Within r²SCAN+D3(BJ), C26H16S2 in #14 is found to have a cell volume V (88 atoms) of 886.9 Å³.
LaNiGe in #62 was studied in r2SCAN meta-GGA, where its unit cell volume equals 233.9 Å³ and its number of atoms in the cell equals 12.